Formula	Symmetry	Method	Remark	Pugh's ratio B/G	Longitudinal speed of sound [km s⁻¹]	Transverse sound velocity [km s⁻¹]	vm [km s⁻¹]	θD [K]	κph,min [W/(m K)]
ZrMn6Al6	Imm2	r2SCAN	metallic, and in good metals electrons carry most of the heat	1.18	6.51	4.11	4.52	547	1.4
GdRh3Si2	P6/mmm	r2SCAN	metallic, and in good metals electrons carry most of the heat	1.74	6.06	3.46	3.84	454	1.1
SrRhCuZn	R3m	r2SCAN	metallic, and in good metals electrons carry most of the heat	2.31	3.98	2.08	2.33	251	0.60
C28H18N6O10Zn2	P-1	r2SCAN+rVV10	-	2.26	4.65	2.46	2.75	382	1.2
KBaRhH6	F-43m	r2SCAN	-	1.88	3.88	2.16	2.41	296	0.78
cubic ordered Ga0.25Al0.75N	P-43m, #215	r2SCAN	-	1.64	9.66	5.60	6.22	841	2.4
FePd2Ag	R-3m	r2SCAN	metallic, and in good metals electrons carry most of the heat	3.10	4.55	2.16	2.43	294	0.81
cubic Pb2MgTeO6	Fm-3m, #225	r2SCAN	-	1.90	5.18	2.88	3.21	409	1.1
monoclinic Sr2HfZrAs4	P2/m, #10	r2SCAN	metallic, and in good metals electrons carry most of the heat	1.49	4.73	2.81	3.12	318	0.68
orthorhombic CrFeCoGe	Imm2, #44	r2SCAN	metallic, and in good metals electrons carry most of the heat	1.77	5.91	3.35	3.73	488	1.4
monoclinic Zr2TiNi4P4	Pm, #6	r2SCAN	metallic, and in good metals electrons carry most of the heat	1.84	6.77	3.80	4.23	520	1.4
tetragonal TiVGe	I4/mmm, #139	r2SCAN	metallic, and in good metals electrons carry most of the heat	2.07	6.13	3.32	3.71	447	1.2
cubic Ba2CoMoO6	Fm-3m, #225	r2SCAN+U	-	2.05	5.94	3.23	3.60	452	1.2
tetragonal Ni5GeAs	P4/mmm, #123	r2SCAN	metallic, and in good metals electrons carry most of the heat	2.98	5.63	2.71	3.05	397	1.2
trigonal Ba2NiCu3Si2	P3m1, #156	r2SCAN	metallic, and in good metals electrons carry most of the heat	2.35	4.31	2.24	2.51	272	0.65
tetragonal LaRu2Sn2	I4/mmm, #139	r2SCAN	metallic, and in good metals electrons carry most of the heat	2.80	4.35	2.14	2.40	254	0.61